First-principles data

CaAu6Zn6 in Immm, no. 71; r2SCAN meta-GGA; absorption of a small sphere in water (400 to 700 nm) 15 μm²/μm³; absorption of a small sphere in water (700 to 1350 nm) 2.3 μm²/μm³
Cd3BeS4 in P-43m, no. 215, at 300 K; r2SCAN meta-GGA; cubic forces at classical thermal displacements percent of harmonic 21; four phonon percent of heat carrying phonons scattering 15; tunnelling percent of conductivity 2
AuBe5-type LuCu5 (100), top layer half a plane of Cu, then Cu and, on the other side, top layer half a plane of Cu, then Lu; r2SCAN meta-GGA; mean surface energy 1.65 J/m²; mean tensile surface stress averaged over directions 1.2 N/m
LaFe2C2 in Fddd, no. 70; r2SCAN meta-GGA; absorption of a small sphere in water (400 to 700 nm) 15 μm²/μm³; absorption of a small sphere in water (700 to 1350 nm) 4.5 μm²/μm³
Ni8PdS8 in Fm-3m, no. 225; r2SCAN meta-GGA; absorption of a small sphere in water (400 to 700 nm) 31 μm²/μm³; absorption of a small sphere in water (700 to 1350 nm) 9.4 μm²/μm³
ilmenite ZnSnO3 (10-14), top layer O, then 2 O, from the bulk band edges; HSE06 hybrid DFT; surface electron affinity 5.3 eV
RbLiNpS3 in Cmcm, no. 63; r2SCAN+rVV10; electron density of states mass 10 m_e; effective density of conduction states at 300 K 8.1e+20 per cm³; distance to the next conduction band of its spin 0.00 eV; hole mass 4.8 m_e; hole density of states mass 6.1 m_e; effective density of valence states at 300 K 3.8e+20 per cm³
NpSe2Br2 in C2/m, no. 12; r2SCAN+rVV10 shifted to the HSE06 gap; calculated onset above band gap 0.04 eV; onset of direct absorption at 10 per μm 1.68 eV; direct absorption at 589 nm 8.0 per μm; efficiency of an ideal solar cell 0.5 μm thick by direct absorption 30.1 %
TiPt6Sn in P4/mmm, no. 123, no spin; r2SCAN meta-GGA; volume 16 Å³ per atom
BaMnAsF in P4/nmm, no. 129, neutral missing F atom, F-rich; r2SCAN meta-GGA; unrelaxed formation energy 6.52 eV; change of net moment 1 μB
C28H26CuN4O10 in P-1; r2SCAN+rVV10; electron density of states mass 12 m_e; effective density of conduction states at 300 K 1e+21 per cm³; distance to the next conduction band of its spin 0.48 eV; distance to the conduction bottom of the other spin 0.47 eV; hole density of states mass 13 m_e; effective density of valence states at 300 K 1.2e+21 per cm³
Li2PbF6 in R3, no. 146, neutral missing F atom (site 2 of 2), 36-atom cell; HSE06 hybrid DFT; calculated widest gap near the Fermi level 2.931 eV; calculated gap between filled and empty levels 1.715 eV; net spin moment of the cell 1 μB; largest spin moment on one atom 0.201 μB
Na4B2O5 in C2/c, no. 15, p-type carriers; r2SCAN + SOC (remark: The holes are so heavy that they may hop rather than move in bands, which the calculation assumes); Seebeck coefficient at 600 K (doping 1e+18 per cm³) 865 μV/K; Seebeck coefficient at 600 K (doping 1e+19 per cm³) 667 μV/K; Seebeck coefficient at 600 K (doping 1e+20 per cm³) 468 μV/K; Seebeck coefficient at 600 K (doping 1e+21 per cm³) 267 μV/K
TaVMo14 in Cmmm, no. 65; r2SCAN meta-GGA; states at the Fermi level 0.48 per eV per atom
Ni8H7 in Fm-3m; r2SCAN meta-GGA; shear modulus 77 GPa; Young's modulus 206 GPa
RbAlSiO4 in Pna21; r2SCAN meta-GGA; electrons per atom (filled shells, Rb 4p) 6.0; band centre from the valence band top (filled shells, Rb 4p) -8.69 eV; electrons per atom (filled shells, Al 3p) 0.7; band centre from the valence band top (filled shells, Al 3p) -3.55 eV; electrons per atom (filled shells, Si 3p) 0.9; band centre from the valence band top (filled shells, Si 3p) -3.90 eV